Computed values

[DFT (LDA)] trigonal MgZn2Te3 in P3m1, no. 156: volume of the unit cell (Z = 1) = 170.5 Å³
[DFT (r2SCAN)] MgHfBi in P4/nmm: conventional cell volume = 577.2 Å³, number of formula units Z = 8
[PET-OMAD-S (machine-learned potential)] tetragonal Cu2SnP2 in I-42d, no. 122: unit cell volume (Z = 4) = 358.0 Å³
[DFT (r2SCAN)] hexagonal Zr6FeGa2 in P-62m, no. 189: conventional cell volume = 179.0 Å³, number of atoms in the cell = 9
[DFT (r2SCAN)] orthorhombic In5PSb4 in Imm2, no. 44: unit cell volume (20 atoms) = 662.6 Å³
[DFT (r2SCAN)] trigonal In2C in P-3, no. 147: volume of the unit cell (72 atoms) = 1604 Å³
[DFT (PBEsol)] Ta16Cu2Au2AlGa3 in I422: conventional cell volume (48 atoms) = 801.3 Å³
[MACE-MPA-0 (machine-learned potential)] rhombohedral bismuth manganite (BiMnO3) in R3, no. 146 (remark: not the ground state; doubtful): unit cell volume (hexagonal axes, Z = 6) = 384.3 Å³
[DFT (PBEsol)] RuO2 in P42/mnm: unit cell volume = 61.73 Å³, number of formula units Z = 2
[r2SCAN+rVV10] zinc-blende InAs in F-43m: cell volume (8 atoms) = 225.0 Å³
[PET-OMAD-S (machine-learned potential)] orthorhombic TaTi3Au2 in Amm2, no. 38: cell volume V (Z = 2) = 198.7 Å³
[DFT (r2SCAN)] cubic DyPd2Sn in Fm-3m, no. 225: unit cell volume = 305.4 Å³, number of formula units Z = 4, volume per atom = 19.09 Å³
[DFT (r2SCAN)] tetragonal Y4Ni3Ga16 in P4/mmm, no. 123: cell volume V = 397.4 Å³, number of formula units Z = 1, volume per atom = 17.28 Å³
[hybrid DFT (HSE06)] tetragonal BeCdGe2As4 in I-42m, no. 121: volume of the conventional unit cell (Z = 2) = 356.8 Å³
[SevenNet-l3i5 (machine-learned potential)] A15 Nb3Te: unit cell volume = 149.2 Å³, number of formula units Z = 2
[DFT (r2SCAN)] tetragonal MgIrSn4 in I4/mcm, no. 140: unit cell volume (Z = 4) = 536.6 Å³